hybrid DFT (HSE06) run on W2Ta (P63/mmc) finished: calculated band gap = 0.00 eV
r2SCAN+rVV10 run on CsI3 (Pnma) finished: highest phonon frequency = 163 cm-1, highest longitudinal phonon frequency at gamma = 163 cm-1, mean phonon frequency = 64 cm-1, Debye temperature of the mean phonon frequency = 123 K, widest phonon gap = 27 cm-1, zero point energy = 11.9 meV/atom
r2SCAN with HSE06 band edges run on CuBi2AgO2S2 (P-4m2), oxygen vacancy, Wyckoff position 1d (0, 0, 0.5), growth conditions most favorable for the defect (remark: further charges may be stable; By its imaginary polar vibration the perfect crystal would distort at 0 K, and these numbers are for the undistorted form) finished: formation energy with Fermi level at valence band top (charge 0) = 1.57 eV
DFT (r2SCAN) run on YbPd2Sn (Fm-3m) finished: states at Fermi level with spin-orbit coupling = 1.73 per eV per atom